Q: What does r2SCAN with HSE06 band edges give for Sb at the Te position (Sb_Te) in BaWTeO5F2 (P21/c) (in the growth that favours it most)?
A: The defect formation energy at the valence band maximum (q = +1) is -1.32 eV and the defect formation energy at the valence band maximum (q = -1) is 3.00 eV.